Formula  Symmetry  Method  Result
H4SnNI3  R3  sX-LDA  volume of the unit cell (hexagonal axes) 678.5 Å³; number of atoms in the cell 27; volume per atom 25.13 Å³
tetragonal Sb2POF  P4/nmm, No. 129  GGA-PBEsol  volume of the unit cell (Z = 2) 169.5 Å³; volume per atom 16.95 Å³
triclinic GeAs2O7  P-1, No. 2  r²SCAN  volume of the unit cell 259.8 Å³; number of formula units Z 2; volume per atom 12.99 Å³
monoclinic TaPtSe4 (tantalum platinum selenide)  P2/m, No. 10  rev-vdW-DF2  volume of the unit cell 135.4 Å³; number of formula units Z 1
Au3AgNi2  P4/mmm  GGA-PBEsol  volume of the unit cell 88.12 Å³; number of formula units Z 1
SrRuPF  P4/nmm  r²SCAN  volume of the unit cell 139.8 Å³; number of formula units Z 2
sapphire (aluminium oxide)  -  optB88-vdW  volume of the unit cell (hexagonal axes) 260.7 Å³; number of atoms in the cell 30
trigonal dicopper tin trisulfide  P-3m1, No. 164  GGA-PBEsol  volume of the unit cell 98.07 Å³; number of formula units Z 1
Cu3In8GaSe14  P1  r²SCAN  volume of the unit cell (26 atoms) 717.1 Å³
tetragonal ZrTaSi (zirconium tantalum silicide)  I4/mmm, No. 139  r²SCAN  volume of the unit cell (12 atoms) 217.7 Å³
tetragonal Hf2Pd3Ag intermetallic  P4mm, No. 99  r²SCAN  volume of the unit cell 102.8 Å³; number of formula units Z 1
GeIBr  Pnma  r²SCAN  volume of the unit cell 444.7 Å³; number of formula units Z 4
YTlSe2  R-3m  GGA-PBEsol  volume of the unit cell (hexagonal axes, 12 atoms) 333.2 Å³
Ag2In4Ni2Bi3Sb  C2  r²SCAN  volume of the unit cell (24 atoms) 538.4 Å³
tetragonal SrCdF4 (strontium cadmium fluoride)  P4/mmm, No. 123  GGA-PBE  volume of the unit cell 91.87 Å³; number of atoms in the cell 6
Ca12Be17O29  F-43m  r²SCAN  volume of the unit cell (Z = 4) 2726 Å³
orthorhombic Ru3WO8 (ruthenium tungsten oxide)  Immm, No. 71  GGA-PBEsol  volume of the unit cell 253.7 Å³; number of formula units Z 2; volume per atom 10.57 Å³
beta-Ge3N4  P63/m  GGA-PBEsol  volume of the unit cell 173.0 Å³; number of formula units Z 2
orthorhombic Ba2Fe3As4 (barium iron arsenide)  Ibam, No. 72  r²SCAN  volume of the unit cell (36 atoms) 853.2 Å³
cubic DyPo  Fm-3m, No. 225  r²SCAN+rVV10  volume of the unit cell (8 atoms) 246.3 Å³
InGaN2  P3m1  GGA-PBE  volume of the unit cell 55.36 Å³; number of formula units Z 1
monoclinic NaSnF2Br  P2_1/m, No. 11  PET-MAD-S 1.6 (machine-learned potential)  volume of the unit cell 207.1 Å³; number of formula units Z 2
Ca2MoWO8  I-4  LDA  volume of the unit cell 292.0 Å³; number of formula units Z 2
CsTl2InCl6  R3  PET-OMat-S (machine-learned potential)  volume of the unit cell (hexagonal axes, 30 atoms) 1107 Å³
AuCuSb2Se4  I-4  SCAN+rVV10  volume of the unit cell (16 atoms) 446.9 Å³; volume per atom 27.93 Å³
ZrCuPb2  P4/nmm  PET-MAD-S 1.6 (machine-learned potential)  volume of the unit cell (Z = 2) 174.1 Å³
rhombohedral Bi2IrVTe6 (bismuth iridium vanadium telluride)  R-3m, No. 166  r²SCAN+rVV10  volume of the unit cell (hexagonal axes) 859.5 Å³; number of formula units Z 3
monoclinic NaZnInTe3 (sodium zinc indium telluride)  Cc, No. 9  r²SCAN  volume of the unit cell (Z = 4) 840.0 Å³
Na2ZnSn2S6  Fdd2  r²SCAN  volume of the unit cell 2274 Å³; number of atoms in the cell 88
tetragonal Ta2TiVN4 (tantalum titanium vanadium nitride)  P4mm, No. 99  MACE-MPA-0 (machine-learned potential)  volume of the unit cell (Z = 1) 80.45 Å³
In2GaAlSb4  Cm  PET-OMAD-S (machine-learned potential)  volume of the unit cell 506.5 Å³; number of formula units Z 2
orthorhombic La4AsPTe2  Pmm2, No. 25  r²SCAN  volume of the unit cell (Z = 1) 252.1 Å³